Simulation summary

According to r²SCAN, UCo2Ge2 (space group I4/mmm) has a G-modulus of 70.4 GPa, an elastic modulus of 180 GPa, a negative ratio of transverse to axial strain of 0.28, a mass per unit volume of 10.4 g/cm³, an inverse volume compressibility of 134 GPa and a universal anisotropy index (5G_V/G<sub>R</sub> + K<sub>V</sub>/K<sub>R</sub> − 6) of 0.08. At the r²SCAN level, Pt2InSe3 (space group P-3m1) shows a G-modulus of 28 GPa and an elastic modulus of 71 GPa.